When Ti on Hf's site next to Y on Hf's site in HfO2 in Pca21 is calculated with r2SCAN, the binding energy (positive if they attract) (Ti_Hf(0) + Y_Hf(0) → Ti_Hf–Y_Hf(0)) is 0.23 eV, the binding energy (positive if they attract) (Ti_Hf(0) + Y_Hf(-1) → Ti_Hf–Y_Hf(-1)) is 0.13 eV, the binding energy (positive if they attract) (Ti_Hf(-1) + Y_Hf(-1) → Ti_Hf–Y_Hf(-2)) is -0.09 eV and the binding energy (positive if they attract) (Ti_Hf(-2) + Y_Hf(-1) → Ti_Hf–Y_Hf(-3)) is -0.30 eV. When oxygen-site fluorine paired with oxygen-site fluorine in anatase titanium(IV) oxide is calculated with HSE06, the binding energy (positive if they attract) (F_O(+1) + F_O(+1) → F_O–F_O(+2)) is -0.06 eV. We ran HSE06 on silicon-site phosphorus paired with silicon-site aluminum in zircon-type hafnium(IV) silicate and found that its binding energy (positive if they attract) (Al_Si(0) + P_Si(+1) → Al_Si–P_Si(+1)) is 0.06 eV and its binding energy (positive if they attract) (Al_Si(-1) + P_Si(+1) → Al_Si–P_Si(0)) is 0.29 eV. When hafnium-site scandium paired with hafnium-site scandium in ordered Hf<sub>0.5</sub>Zr<sub>0.5</sub>O<sub>2</sub> in #7 (ordered arrangement of the alloy atoms) is calculated with PBE0 (remark: the host may rearrange around Sc_Hf–Sc_Hf(+1); the host may rearrange around Sc_Hf(+1)), the binding energy (positive if they attract) (Sc_Hf(0) + Sc_Hf(+1) → Sc_Hf–Sc_Hf(+1)) is 1.11 eV. When La on Zr's site next to N on O's site in monoclinic ZrO2 in P21/c is calculated with PBE0, the binding energy (positive if they attract) (La_Zr(-1) + N_O(+4) → La_Zr–N_O(+3)) is 1.09 eV, the binding energy (positive if they attract) (La_Zr(-1) + N_O(+2) → La_Zr–N_O(+1)) is 0.81 eV, the binding energy (positive if they attract) (La_Zr(-1) + N_O(+1) → La_Zr–N_O(0)) is 0.70 eV and the binding energy (positive if they attract) (La_Zr(-1) + N_O(-1) → La_Zr–N_O(-2)) is -0.37 eV. When oxygen-site fluorine paired with oxygen-site carbon in monoclinic gallium sesquioxide is calculated with PBE0, the binding energy (positive if they attract) (C_O(0) + F_O(+1) → C_O–F_O(+1)) is 0.12 eV and the binding energy (positive if they attract) (C_O(-2) + F_O(+1) → C_O–F_O(-1)) is 1.50 eV. We ran r2SCAN on oxygen-site sulfur paired with oxygen-site nitrogen in quartz (silicon(IV) oxide) in #154 (remark: the host may rearrange around N_O–S_O(+3); N_O–S_O(+3) may not be converged; S_O(+2) may not be converged; the host may rearrange around S_O(+2)) and found that its binding energy (positive if they attract) (N_O(+1) + S_O(+2) → N_O–S_O(+3)) is 1.72 eV. When aluminum-site germanium paired with aluminum-site carbon in corundum (aluminum(III) oxide) is calculated with r2SCAN (remark: C_Al–Ge_Al(-4) can rearrange into a lower defect; C_Al–Ge_Al(-4) has rearranged away from the named sites; the host may rearrange around C_Al–Ge_Al(-4); C_Al–Ge_Al(-4) may not be converged; the host may rearrange around C_Al(-3)), the binding energy (positive if they attract) (C_Al(-3) + Ge_Al(-1) → C_Al–Ge_Al(-4)) is 1.12 eV.